Computed values

r2SCAN+U+rVV10 run on MnBr2Cl in Pnna, #52 finished: hull distance = 111 meV/atom, electronic density of states at the Fermi level N(EF) = 0.39 per eV per atom, band value of the electronic specific heat coefficient = 3.64 mJ/(mol K²), calculated density = 4.08 g/cm^3
r2SCAN meta-GGA run on BiSc4AsSe2 in P2/m, #10 finished: hull distance = 60 meV/atom, cohesive energy Ec = 4.79 eV/atom, electronic density of states at the Fermi level N(EF) = 0.48 per eV per atom, band value of the electronic specific heat coefficient = 8.96 mJ/(mol K²), calculated density = 5.84 g/cm^3, formation enthalpy with spin-orbit coupling = -1.490 eV/atom
r2SCAN meta-GGA run on AlCo5Sc6 in Immm, #71 finished: hull distance = 26 meV/atom, cohesive energy Ec = 4.60 eV/atom, electronic density of states at the Fermi level N(EF) = 0.56 per eV per atom, band value of the electronic specific heat coefficient = 15.7 mJ/(mol K²), calculated density = 4.98 g/cm^3
r2SCAN meta-GGA run on SnPd6Sr2P in R-3m, #166 finished: hull distance = 50 meV/atom, cohesive energy Ec = 4.20 eV/atom, electronic density of states at the Fermi level N(EF) = 0.46 per eV per atom, band value of the electronic specific heat coefficient = 10.7 mJ/(mol K²), calculated density = 7.45 g/cm^3, formation enthalpy with spin-orbit coupling = -0.713 eV/atom